Computed values

PBEsol against the same mixture relaxed again run on TaMo7Ge4Si12 (P4/mmm, tetragonal), compare: mixture finished: energy above the competing phase assemblage at the GGA-PBEsol level = 7 meV atom⁻¹